Zr4AsC2S (P-6m2) | DFT-r2SCAN | unit cell volume 128.0 Å³ | number of formula units Z 1
Nb2Ta2CN2 (Imm2) | DFT-HSE06 | unit cell volume (14 atoms) 166.7 Å³
YPtZnAl2 (I4mm, #107) | DFT (LDA) | cell volume V (10 atoms) 176.6 Å³ | volume per atom 17.66 Å³
CsTl3Te4 (I422, #97) | r²SCAN+rVV10 | volume of the unit cell (Z = 2) 577.6 Å³
β-Ag2Te (P21/c) | DFT-PBEsol | conventional cell volume 261.8 Å³ | number of atoms in the cell 12
CsBaInCl6 (P-31c, #163) | r²SCAN+rVV10 | unit cell volume 653.4 Å³ | number of atoms in the cell 18
NaPS3 (C2221, #20) | DFT-r2SCAN | unit-cell volume (20 atoms) 480.6 Å³ | volume per atom 24.03 Å³
ordered Rb0.5K0.5F (Fm-3m, #225) | PET-MAD-S 1.6 (machine-learned potential) | unit cell volume (16 atoms) 285.0 Å³
Tl2AgPdCl6 (I4/m, #87) | r²SCAN+rVV10 | conventional cell volume (20 atoms) 489.8 Å³
CoPSe3 (R-3, #148) | rev-vdW-DF2 | cell volume V (hexagonal axes, 30 atoms) 594.5 Å³
Mg3PI3 (Pm, #6) | DFT (LDA) | unit-cell volume (Z = 1) 225.4 Å³
MgCd2WO6 (R3) | r²SCANh | volume of the unit cell (hexagonal axes, Z = 3) 362.1 Å³
Au2Al2SeS3 (C2, #5) | optB88-vdW | volume of the unit cell 349.7 Å³ | number of formula units Z 2
CdVO3Cl (C2/m, #12) | r²SCAN+rVV10 | volume of the unit cell (Z = 4) 334.1 Å³ | volume per atom 13.92 Å³
Ga4BiSb3S8 (R-3m, #166) | DFT-PBEsol | unit cell volume (hexagonal axes) 1031 Å³ | number of atoms in the cell 48
Ga4NPAs2 (P-4m2, #115) | GFN1-xTB (tight binding) | unit cell volume 163.1 Å³ | number of formula units Z 1
Ti10N13 (C2/m, #12) | DFT-r2SCAN | unit cell volume 483.9 Å³ | number of formula units Z 2
Pd2AsTe (P-6m2) | DFT-r2SCAN | unit cell volume 78.61 Å³ | number of formula units Z 1
Ti2MoAl (Fm-3m) | EAM (force field) | unit cell volume (16 atoms) 280.1 Å³ | volume per atom 17.51 Å³
SrMgGa2 (R3m, #160) | r²SCAN+D3(BJ) | conventional cell volume (hexagonal axes, Z = 3) 306.3 Å³
Sr2SiTeSe3 (P21/m, #11) | DFT-PBEsol | conventional cell volume (14 atoms) 396.8 Å³ | volume per atom 28.34 Å³
chalcopyrite CuGaS2 (I-42d, #122) | MS-PBEl | unit cell volume 302.8 Å³ | number of atoms in the cell 16
MoIr3 (P63/mmc) | MACE-MPA-0 (machine-learned potential) | unit cell volume 116.0 Å³ | number of formula units Z 2
LiSbO2 (P4/nmm) | HSE06+D3 | unit cell volume (Z = 2) 103.7 Å³